{"formula": "TcBe₁₆Sn₈Ge₇As₃₂", "sg": "P-4, #81", "xc": "DFT (r2SCAN)", "unit cell volume [Å³]": 1344, "number of formula units Z": 1, "volume per atom [Å³]": 21.00}
{"formula": "PtZnSi₄N₄", "sg": "P4₂/mcm, #132", "xc": "HISS", "unit cell volume [Å³]": 580.9, "number of formula units Z": 2, "volume per atom [Å³]": 29.04}
{"formula": "RhAs3", "sg": "Im-3", "xc": "revTPSS", "unit cell volume (32 atoms) [Å³]": 608.0}
{"formula": "potassium telluride", "sg": "P4/nmm, #129", "xc": "DFT (LDA)", "unit cell volume (Z = 2) [Å³]": 224.0, "volume per atom [Å³]": 37.34}
{"formula": "Ba₃SSe₂", "sg": "P-3m1, #164", "xc": "PET-OMAD-S (machine-learned potential)", "unit cell volume [Å³]": 204.8, "number of atoms in the cell": 6}
{"formula": "chalcopyrite magnesium silicon nitride", "xc": "DFT-PBEsol", "unit cell volume (Z = 4) [Å³]": 169.8, "volume per atom [Å³]": 10.61}
{"formula": "barium nickel tungstate", "sg": "Fm-3m, #225", "xc": "SevenNet-l3i5 (machine-learned potential)", "unit cell volume [Å³]": 551.6, "number of formula units Z": 4}
{"formula": "MgLa₂GeO₆", "sg": "R-3, #148", "xc": "HSE12+SOC", "unit cell volume (hexagonal axes, Z = 3) [Å³]": 347.9, "volume per atom [Å³]": 11.60}
{"formula": "Ba₂TaAs₃", "sg": "Cmcm, #63", "xc": "DFT (r2SCAN)", "unit cell volume (Z = 4) [Å³]": 688.3, "volume per atom [Å³]": 28.68}
{"formula": "Li₃Nb₃Fe₂OsSn₃", "sg": "Imm2, #44", "xc": "DFT (r2SCAN)", "unit cell volume [Å³]": 356.7, "number of atoms in the cell": 24}
{"formula": "La2Pt3Pd3", "sg": "P-4m2", "xc": "DFT-PBEsol", "unit cell volume (Z = 1) [Å³]": 146.4}
{"formula": "wurtzite ZnSe", "sg": "P63mc", "xc": "Stillinger-Weber (force field)", "unit cell volume (Z = 2) [Å³]": 91.09}
{"formula": "CeZn₅", "sg": "P6/mmm, #191", "xc": "DFT (r2SCAN)", "unit cell volume [Å³]": 104.6, "number of formula units Z": 1}
{"formula": "Li₁₃Sn₅", "sg": "P-3m1, #164", "xc": "DFT (r2SCAN)", "unit cell volume (18 atoms) [Å³]": 323.8}
{"formula": "Cu₂SiO₃", "sg": "C2, #5", "xc": "DFT (r2SCAN)", "unit cell volume (Z = 20) [Å³]": 1489}
{"formula": "Mo₃TeS₅", "sg": "Cmc2₁, #36", "xc": "r2SCAN+rVV10", "unit cell volume (Z = 4) [Å³]": 700.9}